Computed values

Compound; Symmetry; System; measured; Method; Remark; Result
Ba2B2O5 (barium pyroborate); #2; -; -; r²SCAN shifted to the HSE06 gap; -; "direct absorption onset at α = 1 μm⁻¹ 6.21 eV; computed absorption threshold measured from the band-gap energy 0.58 eV; direct absorption onset at α = 10 μm⁻¹ 6.93 eV; absorption coefficient at 589 nm from direct transitions 0.00 per μm; ideal solar cell efficiency for a 0.5 μm thick absorber with direct absorption only 0.0 %"
FrAuUTe3; #63; -; -; hybrid DFT (HSE06); -; computed Eg (direct) 1.49 eV
ordered Ga0.5Al1.5O3; #148; -; -; r²SCAN + SOC; -; "spin splitting of the valence band 0.00 meV; coefficient α of the SOC-induced valence-band spin splitting 0.00 eV Å; conduction-electron spin splitting 0.00 meV; conduction band spin splitting parameter αc 0.00 eV Å"
Sc6TeO12; #148; C(O), 18f (0.03, 0.19, 0.88); -; hybrid DFT (HSE06); -; "ε(3+/4+) − Ev 2.16 eV; Ec − ε(3+/4+) 3.24 eV; ε(2+/3+) − Ev 2.31 eV; Ec − ε(2+/3+) 3.10 eV; ε(1+/2+) − Ev 2.73 eV; Ec − ε(1+/2+) 2.67 eV"
InRhTeO6; #163; -; -; DFT (r2SCAN); -; heat of formation -1.29 eV/atom
Fe2CoInN; P4/mmm; -; -; DFT (r2SCAN); -; average volume per atom 11.6 Å^3/atom
LaNbGa; #129; -; -; DFT (r2SCAN); metallic, and in good metals electrons carry most of the heat; "B/G ratio 2.33; vl 3.35 km s⁻¹; transverse wave speed cT 1.75 km s⁻¹; vm 1.96 km s⁻¹; Debye temperature TD 200 K; glass limit of κ_lat 0.45 W/(m K)"
RbAu2Pb2; #12; -; -; DFT (r2SCAN); -; "absorption cross section per unit volume of a small sphere in water from 400 to 700 nm 18 μm²/μm³; absorption cross section per unit volume of a small sphere in water from 700 to 1350 nm 7.2 μm²/μm³"
Zn2SeTe; P1; I substituting for Se (site 1 of 2), 1 in 8; undoped ZnSe0.5Te0.5 (alloy, F-43m): band gap = 2.3 eV; DFT-PBEsol; -; "computed largest energy gap near the Fermi level 1.017 eV; computed E_LUMO − E_HOMO 0.000 eV"
ZnTe; F-43m; La on Zn's site; -; r²SCAN+rVV10 with HSE06 band edges; further charges may be stable; "N_unpaired (q = +1) 0.00; N_unpaired (q = 0) 1"
Y4RuGa; #15; -; -; DFT (r2SCAN); -; "average Bader volume of Y 21.7 Å^3; average Bader volume of Ru 32.5 Å^3; average Bader volume of Ga 39.8 Å^3"
Ca2Cu3Al5; #72; -; -; DFT (r2SCAN); -; "dNN(Cu–Al) 2.44 Å; dNN(Ca–Al) 3.07 Å"